First-principles data

Crystal & Symmetry & System & Method & Remark & Result \\
\hline
rhombohedral Bi$_{2}$NaO$_{6}$Sc & R3 & - & PBEsol & - & Voigt–Reuss–Hill shear modulus 46.56 GPa; aggregate Young's modulus Y (VRH) 121.4 GPa; elastic stiffness c11 188.7 GPa; elastic stiffness c12 93.27 GPa \\
LuNiPb & P63mc & - & PET-OMat-S (machine-learned potential) & - & Voigt–Reuss–Hill shear modulus 34.01 GPa; aggregate Young's modulus Y (VRH) 89.27 GPa; elastic stiffness c11 136.5 GPa; elastic stiffness c12 85.78 GPa; elastic stiffness c13 54.34 GPa; elastic stiffness c33 87.89 GPa \\
monoclinic magnesium tantalate & C2/m & - & PBEsol & - & Voigt–Reuss–Hill shear modulus 48.28 GPa; aggregate Young's modulus Y (VRH) 127.4 GPa; Hill-averaged Poisson ratio 0.319; longitudinal sound velocity v$_{l}$ (polycrystalline) 5.016 km s⁻¹; v$_{t}$ (polycrystal) 2.587 km s⁻¹; elastic-constant Debye temperature T$_{D}$ 373.3 K \\
Sr2BN2Cl & R-3m & - & BEEF-vdW & - & Voigt–Reuss–Hill shear modulus 17.28 GPa; aggregate Young's modulus Y (VRH) 45.88 GPa; elastic stiffness c11 78.15 GPa; elastic stiffness c12 34.75 GPa; elastic stiffness c13 25.81 GPa \\
Sc6Au4AlIn & I4/mmm & - & PET-OMat-S (machine-learned potential) & - & Voigt–Reuss–Hill shear modulus 32.61 GPa; aggregate Young's modulus Y (VRH) 87.05 GPa; elastic stiffness c11 147.4 GPa; elastic stiffness c12 41.96 GPa; elastic stiffness c13 76.83 GPa; elastic stiffness c33 105.0 GPa \\
rhombohedral CaCu$_{4}$In$_{2}$Sn & R$\bar{3}$m & - & PET-OMat-S (machine-learned potential) & - & Voigt–Reuss–Hill shear modulus 10.53 GPa; aggregate Young's modulus Y (VRH) 29.65 GPa; elastic stiffness c11 106.0 GPa; elastic stiffness c12 65.21 GPa; elastic stiffness c13 29.24 GPa; elastic stiffness c33 60.89 GPa \\
tetragonal Mo$_{5}$TaZr$_{2}$ & I4/mmm & - & PET-OMAD-S (machine-learned potential) & - & Voigt–Reuss–Hill shear modulus 45.89 GPa; aggregate Young's modulus Y (VRH) 126.7 GPa; elastic stiffness c11 238.5 GPa; elastic stiffness c12 177.8 GPa; elastic stiffness c13 125.2 GPa; elastic stiffness c33 258.7 GPa \\
TaCuAl & Imma & - & EAM (force field) & doubtful: it relaxed to a cell whose proportions differ from the given one's by over 8% & Voigt–Reuss–Hill shear modulus 38.38 GPa; aggregate Young's modulus Y (VRH) 104.2 GPa; Hill-averaged Poisson ratio 0.358; longitudinal sound velocity v$_{l}$ (polycrystalline) 4.188 km s⁻¹; v$_{t}$ (polycrystal) 1.972 km s⁻¹; elastic-constant Debye temperature T$_{D}$ 266.6 K \\
hexagonal Ga$_{2}$Mg$_{6}$Ni & P$\bar{6}$2m & - & SevenNet-l3i5 (machine-learned potential) & - & Voigt–Reuss–Hill shear modulus 15.88 GPa; aggregate Young's modulus Y (VRH) 43.19 GPa; elastic stiffness c11 85.39 GPa; elastic stiffness c12 46.02 GPa; elastic stiffness c13 44.18 GPa; elastic stiffness c33 49.16 GPa \\
tetragonal AgRh$_{2}$Sc & P4/mmm & - & PET-OMat-S (machine-learned potential) & - & Voigt–Reuss–Hill shear modulus 56.77 GPa; aggregate Young's modulus Y (VRH) 150.3 GPa; elastic stiffness c11 199.3 GPa; elastic stiffness c12 102.2 GPa; elastic stiffness c13 124.0 GPa; elastic stiffness c33 183.9 GPa \\
cubic CuS$_{4}$Zn$_{3}$ & P$\bar{4}$3m & - & PBEsol & - & Voigt–Reuss–Hill shear modulus 24.92 GPa; aggregate Young's modulus Y (VRH) 67.80 GPa; mixing energy relative to ZnS and CuS in the F$\bar{4}$3m structure 48.57 meV per atom; Hill-averaged Poisson ratio 0.360; longitudinal sound velocity v$_{l}$ (polycrystalline) 5.141 km s⁻¹; v$_{t}$ (polycrystal) 2.401 km s⁻¹ \\
Zr4TeSe3 & I4mm & - & SevenNet-l3i5 (machine-learned potential) & - & Voigt–Reuss–Hill shear modulus 20.79 GPa; aggregate Young's modulus Y (VRH) 51.97 GPa; frequency of the highest optical mode at Γ in the computed cell 210.4 cm⁻¹; mixing energy relative to ZrSe and ZrTe in the P4/nmm structure -7.647 meV per atom; Hill-averaged Poisson ratio 0.250; longitudinal sound velocity v$_{l}$ (polycrystalline) 3.160 km s⁻¹ \\
LuCuO2 & R-3m & - & r2SCAN & - & Voigt–Reuss–Hill shear modulus 38.31 GPa; aggregate Young's modulus Y (VRH) 105.0 GPa; elastic stiffness c11 196.3 GPa; elastic stiffness c12 67.26 GPa; elastic stiffness c13 102.5 GPa \\
orthorhombic Cl$_{2}$H$_{5}$N & Imm2 & - & PET-OMat-S+D3(BJ) (machine-learned potential) & - & Voigt–Reuss–Hill shear modulus 4.42 GPa; aggregate Young's modulus Y (VRH) 12.09 GPa; Hill-averaged Poisson ratio 0.368 \\
trigonal magnesium metaphosphate & P$\bar{3}$1m & with the lattice vectors of MgAs$_{2}$O$_{6}$ & MACE-MPA-0 (machine-learned potential) & - & Voigt–Reuss–Hill shear modulus 58.50 GPa; aggregate Young's modulus Y (VRH) 136.5 GPa; elastic stiffness c11 214.7 GPa; elastic stiffness c12 69.84 GPa; elastic stiffness c13 -6.20 GPa; elastic stiffness c33 121.6 GPa \\
rhombohedral BiO$_{2}$Sc & R$\bar{3}$m & - & MACE-MPA-0 (machine-learned potential) & - & Voigt–Reuss–Hill shear modulus 48.83 GPa; aggregate Young's modulus Y (VRH) 130.0 GPa; elastic stiffness c11 208.8 GPa; elastic stiffness c12 78.96 GPa; elastic stiffness c13 61.85 GPa; elastic stiffness c33 359.4 GPa \\